Computed values

According to r2SCAN+rVV10, dibenzotetrathiafulvalene (C14H8S4) (space group P-1) has a cell volume of 613.6 Å³ and a number of atoms in the cell of 52.

According to HSE06, La7Ta3W4O30 (space group R3) has a unit-cell volume (hexagonal axes) of 1750 Å³, a number of atoms in the cell of 132 and a volume per atom of 13.26 Å³.

At the r2SCAN+U level, MnNbF6 (space group P-1) shows a conventional cell volume of 118.6 Å³ and a number of atoms in the cell of 8.

According to r2SCAN, cesium lead bromide (CsPbBr3) (space group I4/mcm) has a volume of the conventional unit cell (20 atoms) of 814.6 Å³ and a volume per atom of 40.73 Å³.

At the r2SCAN level, Ti2S3 (space group R-3c) shows a unit cell volume (hexagonal axes, 30 atoms) of 535.2 Å³ and a volume per atom of 17.84 Å³.

According to r2SCAN, SnCd2Te3 (space group Pmn21) has a volume of the unit cell (12 atoms) of 467.3 Å³.

At the GAM level, Sn4GeSe6 (space group C2/m) shows a volume of the unit cell (Z = 2) of 703.3 Å³ and a volume per atom of 31.97 Å³.

At the PBE level, Li3SeS2 (space group P4/mmm) shows a unit cell volume of 95.53 Å³, a number of atoms in the cell of 6 and a volume per atom of 15.92 Å³.

At the PET-MAD-S 1.6 (machine-learned potential) level, Cs2CuBiCl6 (space group P4/mmm) shows a cell volume of 298.7 Å³, a number of formula units Z of 1 and a volume per atom of 29.87 Å³.

At the rev-vdW-DF2 level, Lu2Ge2O5 (space group P-3m1) shows a cell volume V (9 atoms) of 128.6 Å³ and a volume per atom of 14.29 Å³.

At the PBEsol level, LaY5P2As4 (space group C2/m) shows a unit cell volume (24 atoms) of 574.5 Å³ and a volume per atom of 23.94 Å³.

At the r2SCAN level, Sc2InSe (space group P63/mmc) shows a unit-cell volume (8 atoms) of 180.2 Å³.

According to SCAN+rVV10, NaBaAgHfS4 (space group I-4) has a conventional cell volume of 404.0 Å³ and a number of formula units Z of 2.

According to PBEsol, AlRhCu2Ni2 (space group Imm2) has a unit cell volume of 142.9 Å³ and a number of atoms in the cell of 12.

At the r2SCAN0 level, cubanite (CuFe2S3) (space group Pnma) shows a unit cell volume (Z = 4) of 462.2 Å³ and a volume per atom of 19.26 Å³.

At the PBE level, Nb6InSn (space group Pm-3) shows a unit cell volume of 151.1 Å³, a number of atoms in the cell of 8 and a volume per atom of 18.89 Å³.